First-principles data

Calculations on NaAuO2 [C2/m] with SevenNet-0+D3(BJ) (machine-learned potential) yield a cell volume of 106.2 Å³, a number of formula units Z of 2 and a volume per atom of 13.28 Å³.